DFT results

- monoclinic AgPO3 (P21/c, monoclinic): r2SCAN meta-GGA electron effective mass 0.52 m0
- monoclinic NiMnSnSe3 (P21/m, monoclinic): r2SCAN+rVV10 density of states at the Fermi level with spin-orbit coupling 0.36 per eV per atom
- orthorhombic Y2Te3 (Fddd, orthorhombic): HSE06 hybrid DFT theoretical energy gap 1.17 eV
- LaAlO3 (R-3c), Zn migration by the interstitial mechanism, rhombohedral, charge +2: HSE06 hybrid DFT ΔEm for 3D migration 0.89 eV